Simulation summary

compound & space group & theory & result \\
\hline
Y4RhSn & C2/c & r2SCAN meta-GGA & unit cell volume (24 atoms) 667.0 Å³ \\
Ba$_2$CaMoO$_6$ & Fm-3m, cubic & revTPSS & unit cell volume 595.9 Å³; number of formula units Z 4; volume per atom 14.90 Å³ \\
Ni$_6$AlAs & P4/mmm, tetragonal & r2SCAN meta-GGA & unit cell volume (Z = 1) 88.20 Å³; volume per atom 11.02 Å³ \\
Ba$_2$CdAs$_2$ & Ibam, orthorhombic & r2SCAN meta-GGA & cell volume 658.1 Å³; number of atoms in the cell 20 \\
Ca2Al2Se5 & P-3m1 & PET-MAD-S 1.6+D3(BJ) (machine-learned potential) & conventional cell volume 230.3 Å³; number of atoms in the cell 9 \\
Ge$_3$Sn & P6$_3$mc, hexagonal & PET-OMat-S (machine-learned potential) & unit cell volume 216.6 Å³; number of formula units Z 2 \\
SnB2O3Cl2 & P31m & r²SCAN+rVV10 & conventional cell volume 103.7 Å³; number of atoms in the cell 8 \\
tetragonal Ba1 H1 Te2 Y1 & P4/mmm & HSE06 hybrid DFT & cell volume 155.4 Å³; number of formula units Z 1 \\
InGa3P4 & Pm-3m & PET-MAD-S 1.6 (machine-learned potential) & unit-cell volume (8 atoms) 142.7 Å³ \\
ScPd$_2$Cu & P4/mmm, tetragonal & DFT (PBEsol) & cell volume (Z = 1) 58.61 Å³ \\
Li$_3$CaCuS$_3$ & R3m, rhombohedral & r2SCAN meta-GGA & unit cell volume (hexagonal axes, 24 atoms) 400.6 Å³ \\
Mn$_2$B$_2$Si & Cmmm, orthorhombic & PET-OMat-S (machine-learned potential) & unit-cell volume 87.11 Å³; number of atoms in the cell 10 \\
K2NiCl5 & I4mm & MACE-MPA-0 (machine-learned potential) & cell volume V 460.1 Å³; number of atoms in the cell 16 \\
Cd$_4$SnTe$_5$ & I4/mmm, tetragonal & r²SCAN+SOC & volume of the unit cell (20 atoms) 577.1 Å³ \\
Mn$_5$B$_2$Ga & I4/mcm, tetragonal & PET-OMat-S (machine-learned potential) & cell volume 332.3 Å³; number of atoms in the cell 32 \\
BaInGa3 & I-4m2 & PET-MAD-S 1.6 (machine-learned potential) & unit cell volume (10 atoms) 241.7 Å³; volume per atom 24.17 Å³ \\